Computed values

crystal	symmetry	system	theory	result
Sc3IrC4	Immm	-	r2SCAN	electronic DOS at the Fermi energy 0.28 per eV per atom
Nb2O5	P2_12_12_1	at a temperature of 300 K	r2SCAN	median mean free path (MFP) of heat-conducting phonons 21 nm; median vg of heat-carrying phonons 2.5 km/s; median phonon lifetime (heat-carrying modes) 8.3 ps